Simulation summary

Formula	Symmetry	Theory	Absorption cross section per particle volume (C_abs/V) for a small sphere immersed in water, 400 to 700 nm [μm²/μm³]	Absorption cross section per particle volume (C_abs/V) for a small sphere immersed in water, 700 to 1350 nm [μm²/μm³]
Nb10Sn3Ge3	#42	r2SCAN	13	4.5
LaRh4As3	#123	r2SCAN	19	4.5